{"compound": "barium titanium niobium oxide (Ba₂TiNbO₆)", "space_group": "Fm-3m", "method": "PBEsol+DMFT", "linear specific heat coefficient γ [mJ/(mol K²)]": 9.00}
{"compound": "vanadium monosulfide (VS)", "space_group": "P-6m2", "system": "using the NbS cell parameters", "method": "PBEsol+DMFT", "linear specific heat coefficient γ [mJ/(mol K²)]": 11.114}